ThHf6ZrO16 (thorium hafnium zirconium oxide) (P-42m, #111), (001) face; DFT-r2SCAN; surface energy σ: 1.49 J m-2
HoB6 (Pm-3m), (110) surface, ending in half a plane of HoB2 over 2 B; DFT-r2SCAN; surface energy σ: 1.62 J m-2
hexagonal La(OH)3 (P63/m), (11-20) surface; DFT-r2SCAN; surface energy σ: 0.45 J m-2
(001) intermetallic PtPd2Cu surface (Cmcm, #63), 3.8 Å film; DFT-PBEsol; surface energy σ: 1.96 J m-2
(110) intermetallic Ti2MnIn surface (Fm-3m, #225); DFT-r2SCAN; surface energy σ: 1.21 J m-2
CuZn3InS5 (copper zinc indium sulfide) (P1, #1), (01-1) face; DFT-r2SCAN; surface energy σ: 0.41 J m-2
PbLaO (P4/nmm), (101) surface; DFT-r2SCAN; surface energy σ: 0.67 J m-2
Rh3Bi2Se2 (rhodium bismuth selenide) (C2/m, #12), (001) face, terminated by 2 Se over RhBi; DFT-r2SCAN; surface energy σ: 0.16 J m-2
(110) intermetallic Ba2Sr6Ca surface (C2/m, #12), 10.8 Å film; r2SCAN+SOC (remark: doubtful: it includes the strain energy of another functional's geometry); surface energy σ: 0.42 J m-2
(111) Ag3Ge3P6SiSn surface (Fmm2, #42); r2SCAN+rVV10 (remark: may be polar); surface energy σ: 1.07 J m-2
(101) Mo3Sb5Te2 surface (I4/mmm, #139); r2SCAN+rVV10 (remark: may be polar); surface energy σ: 1.34 J m-2
(111) Ag13Cu4I15Te3 surface (Pmm2, #25); r2SCAN+rVV10; surface energy σ: 0.26 J m-2